tetragonal Ag₂MgSiTe₄ (I4̄2m); an optimally tuned hybrid (PBE-based); tuned SR EXX fraction 33.7 %; Wannier function spread (tuning orbital) 3.18 Å²
rhombohedral ordered Ba₀.₅Sr₀.₅O (R3̄m); an optimally tuned hybrid (PBE-based); tuned SR EXX fraction 25.0 %; Wannier function spread (tuning orbital) 1.51 Å²